Computed values

[r2SCAN] Nb6Mo3Rh (space group P21/m): per-atom electron population of the occupied Nb(4d) states = 4.2, EF-referenced center of mass of the occupied Nb 4d partial DOS = -2.19 eV, per-atom electron population of the occupied Mo(4d) states = 5.2, EF-referenced center of mass of the occupied Mo 4d partial DOS = -2.14 eV, per-atom electron population of the occupied Rh(4d) states = 8.2, EF-referenced center of mass of the occupied Rh 4d partial DOS = -3.37 eV
[r2SCAN] CaAl2As2O7 (space group R32): per-atom electron population of the occupied O(2p) states = 5.1, occupied O 2p band centre relative to the VBM = -2.91 eV
[r2SCAN+rVV10] sodium bromide NaBr7 (space group P-1): per-atom electron population of the occupied Br(4p) states = 5.1, occupied Br 4p band centre relative to the VBM = -2.16 eV
[r2SCAN+rVV10] bismuth mercury oxide Bi2HgO4 (space group C2/m): per-atom electron population of the occupied Bi(6s) states = 1.7, occupied Bi 6s band centre relative to the VBM = -8.47 eV, per-atom electron population of the occupied Bi(6p) states = 1.4, occupied Bi 6p band centre relative to the VBM = -3.57 eV, per-atom electron population of the occupied Hg(5d) states = 9.7, occupied Hg 5d band centre relative to the VBM = -6.14 eV
[r2SCAN] Ba2Ga2SiO7 (space group P21): per-atom electron population of the occupied Ba(5p) states = 5.9, occupied Ba 5p band centre relative to the VBM = -10.13 eV, per-atom electron population of the occupied Ga(4s) states = 0.5, occupied Ga 4s band centre relative to the VBM = -5.46 eV, per-atom electron population of the occupied Ga(4p) states = 0.8, occupied Ga 4p band centre relative to the VBM = -3.20 eV
[r2SCAN] Ni4Ga3Si (space group R3): per-atom electron population of the occupied Ni(3d) states = 8.9, EF-referenced center of mass of the occupied Ni 3d partial DOS = -2.55 eV, per-atom electron population of the occupied Ga(4s) states = 1.1, EF-referenced center of mass of the occupied Ga 4s partial DOS = -7.64 eV, per-atom electron population of the occupied Ga(4p) states = 2.4, EF-referenced center of mass of the occupied Ga 4p partial DOS = -4.94 eV
[r2SCAN] yttrium magnesium telluride Y6Mg23Te (space group Fm-3m): per-atom electron population of the occupied Y(4d) states = 2.6, EF-referenced center of mass of the occupied Y 4d partial DOS = -1.38 eV, per-atom electron population of the occupied Te(5s) states = 1.6, EF-referenced center of mass of the occupied Te 5s partial DOS = -12.49 eV, per-atom electron population of the occupied Te(5p) states = 4.5, EF-referenced center of mass of the occupied Te 5p partial DOS = -4.27 eV
[r2SCAN+U] Ac2AgNiO6 (space group P21/c): per-atom electron population of the occupied Ac(5f) states = 0.4, EF-referenced center of mass of the occupied Ac 5f partial DOS = -2.83 eV, per-atom electron population of the occupied O(2p) states = 4.8, EF-referenced center of mass of the occupied O 2p partial DOS = -2.68 eV
[r2SCAN] Cu10Te4S13 (space group Cm): per-atom electron population of the occupied Cu(3d) states = 9.7, occupied Cu 3d band centre relative to the VBM = -2.12 eV, per-atom electron population of the occupied Te(5s) states = 1.8, occupied Te 5s band centre relative to the VBM = -12.53 eV, per-atom electron population of the occupied Te(5p) states = 3.3, per-atom electron population of the occupied S(3p) states = 4.7
[r2SCAN] iridium platinum germanide IrPtGe (space group F-43m): per-atom electron population of the occupied Ir(5d) states = 8.1, EF-referenced center of mass of the occupied Ir 5d partial DOS = -2.69 eV, per-atom electron population of the occupied Pt(5d) states = 9.0, EF-referenced center of mass of the occupied Pt 5d partial DOS = -3.74 eV, per-atom electron population of the occupied Ge(4s) states = 1.4, EF-referenced center of mass of the occupied Ge 4s partial DOS = -10.22 eV
[r2SCAN+rVV10] C12H9BrClN3O4 (space group P-1): per-atom electron population of the occupied N(2p) states = 3.2, occupied N 2p band centre relative to the VBM = -6.44 eV, per-atom electron population of the occupied Br(4p) states = 5.0, occupied Br 4p band centre relative to the VBM = -2.49 eV, per-atom electron population of the occupied Cl(3p) states = 5.1, occupied Cl 3p band centre relative to the VBM = -3.20 eV
[r2SCAN] CaCo2SiC (space group Cmcm): per-atom electron population of the occupied Co(3d) states = 7.9, EF-referenced center of mass of the occupied Co 3d partial DOS = -2.16 eV, per-atom electron population of the occupied Si(3p) states = 3.2, EF-referenced center of mass of the occupied Si 3p partial DOS = -3.37 eV, per-atom electron population of the occupied C(2p) states = 3.3, EF-referenced center of mass of the occupied C 2p partial DOS = -3.84 eV
[r2SCAN+rVV10] MgTlBi (space group Pnma): per-atom electron population of the occupied Tl(6s) states = 1.8, occupied Tl 6s band centre relative to the VBM = -5.52 eV, per-atom electron population of the occupied Tl(6p) states = 1.4, per-atom electron population of the occupied Bi(6s) states = 1.8, occupied Bi 6s band centre relative to the VBM = -10.58 eV, per-atom electron population of the occupied Bi(6p) states = 4.2
[r2SCAN] Ta3Nb4Rh intermetallic (space group P4/mmm): per-atom electron population of the occupied Ta(5d) states = 3.9, EF-referenced center of mass of the occupied Ta 5d partial DOS = -1.76 eV, per-atom electron population of the occupied Nb(4d) states = 4.2, EF-referenced center of mass of the occupied Nb 4d partial DOS = -2.03 eV, per-atom electron population of the occupied Rh(4d) states = 8.2, EF-referenced center of mass of the occupied Rh 4d partial DOS = -3.31 eV
[r2SCAN] YRh2Sn intermetallic (space group Fm-3m): per-atom electron population of the occupied Y(4d) states = 2.1, EF-referenced center of mass of the occupied Y 4d partial DOS = -3.13 eV, per-atom electron population of the occupied Rh(4d) states = 8.4, EF-referenced center of mass of the occupied Rh 4d partial DOS = -2.67 eV, per-atom electron population of the occupied Sn(5s) states = 1.3, EF-referenced center of mass of the occupied Sn 5s partial DOS = -8.51 eV
[r2SCAN] HfAuIn2 intermetallic (space group P4/mmm): per-atom electron population of the occupied Hf(5d) states = 3.3, EF-referenced center of mass of the occupied Hf 5d partial DOS = -2.23 eV, per-atom electron population of the occupied Au(5d) states = 9.6, EF-referenced center of mass of the occupied Au 5d partial DOS = -4.96 eV, per-atom electron population of the occupied In(5s) states = 1.1, EF-referenced center of mass of the occupied In 5s partial DOS = -6.19 eV